Simulation summary

Formula, Symmetry, Functional, Density of states within about 0.2 eV of the Fermi level [states/eV per atom]
Y4AlAs5 (yttrium aluminum arsenide), I4/m, BEEF-vdW, 0.116